Q: What does r2SCAN with HSE06 band edges give for a copper-on-aluminum antisite in monoclinic Al₂Cu₂S₃Te in C2?
A: The no. of unpaired electrons for defect charge 0 is 2, the no. of unpaired electrons for defect charge -1 is 1 and the no. of unpaired electrons for defect charge -2 is 0.00.

Q: What does HSE06+SOC give for electrons in W2Se3S in P-6m2?
A: The S (300 K, doping 1e+18 cm⁻³) is -420 μV/K, the S (300 K, doping 1e+19 cm⁻³) is -226 μV/K and the S (300 K, doping 1e+20 cm⁻³) is -58 μV/K.

Task: estimate the r2SCAN meta-GGA result for trigonal MoNbTi in P3m1.
Answer: EPC constant λ 0.78, Σλ_ν/λ for the three lowest phonon branches (ν = 1–3) 46 %, critical temperature for superconductivity 6.7 K, Tc^aniso 7.1 K, Tc (McMillan) 7.2 K and superconducting transition temperature from the Allen–Dynes formula 7.5 K

Task: estimate the r2SCAN+SOC result for cubic AlFe₂W in Fm3̄m.
Answer: m_orb(Fe) for M ∥ c 0.073 μ_B and orbital magnetic moment of iron with spins along the a axis 0.062 μ_B

Q: What does r2SCAN meta-GGA give for rhombohedral In₂Ru₄TaW in R3̄m (2 + 2 superlattice)?
A: The atomic volume is 15.7 A^3/atom.

Task: estimate the HSE06+SOC result for holes in monoclinic BaO₆PV in P2₁/c.
Answer: S (300 K, doping 1e+18 cm⁻³) 655 μV/K, S (300 K, doping 1e+19 cm⁻³) 457 μV/K, S (300 K, doping 1e+20 cm⁻³) 262 μV/K and S (300 K, doping 1e+21 cm⁻³) 91 μV/K

Q: What does r2SCAN and r2SCAN+rVV10 give for tetragonal Al₂SiTe in I4̄2d?
A: The maximum Pockels coefficient r_max is 2.66 pm/V, the max. electro-optic FOM (n³r) is 80.2 pm/V and the maximum electro-optic figure of merit n³r/ε (ε along the field) is 6.76 pm/V.

Task: estimate the r2SCAN meta-GGA result for La2PtO4 in I4/mmm.
Answer: mean Bader atomic volume of lanthanum 17.9 Å³, mean Bader atomic volume of platinum 19.2 Å³ and mean Bader atomic volume of oxygen 12.4 Å³